At the a learned potential, harmonic, on a structure that the potential relaxed and DFT didn't level, TiGeSb (P4/nmm) shows an upper-to-lower edge frequency ratio of the lowest phonon band gap (machine-learning potential, 1 if no gap) of 1.06, a vibrational zero-point energy calculated with a machine learning force field of 32.4 meV atom⁻¹ and a vibrational entropy at 298 K from a machine-learning potential of 95.4 J/(mol K).

At the a learned potential, harmonic, on a structure that the potential relaxed and DFT didn't level, Ag3SbS4 (R3c) shows an upper-to-lower edge frequency ratio of the lowest phonon band gap (machine-learning potential, 1 if no gap) of 1.16, a vibrational zero-point energy calculated with a machine learning force field of 31.6 meV atom⁻¹ and a vibrational entropy at 298 K from a machine-learning potential of 312.0 J/(mol K).

According to a learned potential, harmonic, on a structure that the potential relaxed and DFT didn't, Ti2TaGe (P4/mmm) has an upper-to-lower edge frequency ratio of the lowest phonon band gap (machine-learning potential, 1 if no gap) of 1.14, a vibrational zero-point energy calculated with a machine learning force field of 35.2 meV atom⁻¹ and a vibrational entropy at 298 K from a machine-learning potential of 120.4 J/(mol K).

According to a learned potential, harmonic, on a structure that the potential relaxed and DFT didn't, KNaSi8 (P2/m) has an upper-to-lower edge frequency ratio of the lowest phonon band gap (machine-learning potential, 1 if no gap) of 1, a vibrational zero-point energy calculated with a machine learning force field of 51.9 meV atom⁻¹ and a vibrational entropy at 298 K from a machine-learning potential of 241 J/(mol K).

According to PET-OMat, harmonic (on a structure that the potential relaxed and DFT didn't), TaCr2H3 (R-3m) (element: H) has an upper-to-lower edge frequency ratio of the lowest phonon band gap (machine-learning potential, 1 if no gap) of 3.72, a vibrational zero-point energy calculated with a machine learning force field of 136.8 meV atom⁻¹, a vibrational entropy at 298 K from a machine-learning potential of 103.8 J/(mol K), a harmonic vibrational heat capacity at T = 298 K using a machine-learning force field (MLFF) of 76.8 J/(mol K), a centroid of the H partial VDOS from a machine-learned force field (MLFF) of 1301 cm^-1 and an rms displacement of H along one axis at 298 K from a machine-learned potential of 0.131 angstrom.

According to a learned potential, harmonic, on a structure that the potential relaxed and DFT didn't, HgOH2Cl2 (P21) has an upper-to-lower edge frequency ratio of the lowest phonon band gap (machine-learning potential, 1 if no gap) of 1.11, a vibrational zero-point energy calculated with a machine learning force field of 128.1 meV atom⁻¹ and a vibrational entropy at 298 K from a machine-learning potential of 183.0 J/(mol K).

According to PET-OMat, harmonic (on a structure that the potential relaxed and DFT didn't), Ni3V2O8 (R-3m) (element: Ni) has an upper-to-lower edge frequency ratio of the lowest phonon band gap (machine-learning potential, 1 if no gap) of 1.35, a vibrational zero-point energy calculated with a machine learning force field of 70.6 meV atom⁻¹, a vibrational entropy at 298 K from a machine-learning potential of 233 J/(mol K), a harmonic vibrational heat capacity at T = 298 K using a machine-learning force field (MLFF) of 243 J/(mol K), a centroid of the Ni partial VDOS from a machine-learned force field (MLFF) of 206 cm^-1 and an rms displacement of Ni along one axis at 298 K from a machine-learned potential of 0.072 angstrom.

According to PET-MAD, harmonic, on a structure that the potential relaxed and DFT didn't, BiBeCl5 (C2/c) has an upper-to-lower edge frequency ratio of the lowest phonon band gap (machine-learning potential, 1 if no gap) of 1.03, a vibrational zero-point energy calculated with a machine learning force field of 37.6 meV atom⁻¹ and a vibrational entropy at 298 K from a machine-learning potential of 247.8 J/(mol K).

At the PET-OMat, harmonic, on a structure that the potential relaxed and DFT didn't level, Li3Fe5Mo2O10 (P-1) shows an upper-to-lower edge frequency ratio of the lowest phonon band gap (machine-learning potential, 1 if no gap) of 1.03, a vibrational zero-point energy calculated with a machine learning force field of 56.2 meV atom⁻¹ and a vibrational entropy at 298 K from a machine-learning potential of 414 J/(mol K).

At the PET-MAD, harmonic (on a structure that the potential relaxed and DFT didn't) level, ordered Cs0.5K0.5AsO3 (P21) shows an upper-to-lower edge frequency ratio of the lowest phonon band gap (machine-learning potential, 1 if no gap) of 1.07, a vibrational zero-point energy calculated with a machine learning force field of 62.8 meV atom⁻¹, a vibrational entropy at 298 K from a machine-learning potential of 137.5 J/(mol K) and a harmonic vibrational heat capacity at T = 298 K using a machine-learning force field (MLFF) of 96.5 J/(mol K).

According to PET-OMat, harmonic (on a structure that the potential relaxed and DFT didn't), RbBaAs (F-43m) (element: Ba) has an upper-to-lower edge frequency ratio of the lowest phonon band gap (machine-learning potential, 1 if no gap) of 1, a vibrational zero-point energy calculated with a machine learning force field of 14.5 meV atom⁻¹, a vibrational entropy at 298 K from a machine-learning potential of 154.2 J/(mol K), a harmonic vibrational heat capacity at T = 298 K using a machine-learning force field (MLFF) of 73.8 J/(mol K), a centroid of the Ba partial VDOS from a machine-learned force field (MLFF) of 65 cm^-1 and an rms displacement of Ba along one axis at 298 K from a machine-learned potential of 0.148 angstrom.

At the PET-MAD, harmonic, on a structure that the potential relaxed and DFT didn't level, Y4O5Cl2 (R-3m) shows an upper-to-lower edge frequency ratio of the lowest phonon band gap (machine-learning potential, 1 if no gap) of 1.02, a vibrational zero-point energy calculated with a machine learning force field of 52.7 meV atom⁻¹ and a vibrational entropy at 298 K from a machine-learning potential of 260 J/(mol K).

At the a learned potential, harmonic, on a structure that the potential relaxed and DFT didn't level, Be2AlF7 (C2/m) shows an upper-to-lower edge frequency ratio of the lowest phonon band gap (machine-learning potential, 1 if no gap) of 1.01, a vibrational zero-point energy calculated with a machine learning force field of 82.4 meV atom⁻¹ and a vibrational entropy at 298 K from a machine-learning potential of 166 J/(mol K).

According to a learned potential, harmonic, on a structure that the potential relaxed and DFT didn't, FeAsO4 (I41md) has an upper-to-lower edge frequency ratio of the lowest phonon band gap (machine-learning potential, 1 if no gap) of 1.05, a vibrational zero-point energy calculated with a machine learning force field of 80.2 meV atom⁻¹ and a vibrational entropy at 298 K from a machine-learning potential of 88.8 J/(mol K). Experiment gives FeAsO4 (phase not stated) a standard entropy of 161.54 J/(mol K) (298 K).

According to PET-MAD, harmonic (on a structure that the potential relaxed and DFT didn't), K3Ba2Bi2H (I-4m2) (element: Ba) has an upper-to-lower edge frequency ratio of the lowest phonon band gap (machine-learning potential, 1 if no gap) of 3.03, a vibrational zero-point energy calculated with a machine learning force field of 29.7 meV atom⁻¹, a vibrational entropy at 298 K from a machine-learning potential of 368.0 J/(mol K), a harmonic vibrational heat capacity at T = 298 K using a machine-learning force field (MLFF) of 182.4 J/(mol K), a centroid of the Ba partial VDOS from a machine-learned force field (MLFF) of 61 cm^-1 and an rms displacement of Ba along one axis at 298 K from a machine-learned potential of 0.158 angstrom.

At the a learned potential, harmonic, on a structure that the potential relaxed and DFT didn't level, KSrAs (P63/mmc) (element: Sr) shows an upper-to-lower edge frequency ratio of the lowest phonon band gap (machine-learning potential, 1 if no gap) of 1, a vibrational zero-point energy calculated with a machine learning force field of 21.1 meV atom⁻¹, a vibrational entropy at 298 K from a machine-learning potential of 126.0 J/(mol K), a centroid of the Sr partial VDOS from a machine-learned force field (MLFF) of 105 cm^-1 and an rms displacement of Sr along one axis at 298 K from a machine-learned potential of 0.118 angstrom.